r²SCAN+rVV10 and r²SCAN predicts that AgGaGeSe4 in I-4 has an electron Frohlich coupling of 0.334, an electron polaron binding of 8.5 meV, an electron polaron mass of 0.19 m_e and a mean longitudinal polar phonon of 25 meV.
DFT (r2SCAN) gives tetragonal SnZnCu2S4 in No. 112 an electron Frohlich coupling of 0.156, an electron polaron binding of 5.5 meV, an electron polaron mass of 0.12 m_e, a hole Frohlich coupling of 0.352, a hole polaron binding of 13 meV and a mean longitudinal polar phonon of 36 meV.
DFT (r2SCAN) gives CaMg3SiN4 in I41/a an electron Frohlich coupling of 1.36, an electron polaron binding of 87 meV, an electron polaron mass of 0.46 m_e and a mean longitudinal polar phonon of 62 meV.
DFT (r2SCAN) predicts that rhombohedral DyLiSe2 in No. 166 has an electron Frohlich coupling of 1.61, an electron polaron binding of 53 meV, an electron polaron mass of 0.61 m_e, a hole Frohlich coupling of 2.30 and a hole polaron binding of 76 meV.
DFT (r2SCAN) predicts that orthorhombic CsB3O5 in No. 19 has an electron Frohlich coupling of 4.03, an electron polaron binding of 162 meV, an electron polaron mass of 1.4 m_e and a mean longitudinal polar phonon of 38 meV.
DFT (r2SCAN) gives Y2ZnS4 in Pnma an electron Frohlich coupling of 1.76, an electron polaron binding of 71 meV, an electron polaron mass of 0.98 m_e, a hole Frohlich coupling of 1.74, a hole polaron binding of 70 meV and a hole polaron mass of 1.0 m_e.
DFT (r2SCAN) gives monoclinic Ca2LiSiN3 in No. 14 an electron Frohlich coupling of 2.88, an electron polaron binding of 185 meV and a mean longitudinal polar phonon of 62 meV.
DFT (r2SCAN) predicts that NaGaO2 in Pna21 has an electron Frohlich coupling of 1.60, an electron polaron binding of 110 meV, an electron polaron mass of 0.50 m_e, a hole Frohlich coupling of 4.37, a hole polaron binding of 315 meV and a hole polaron mass of 9.5 m_e.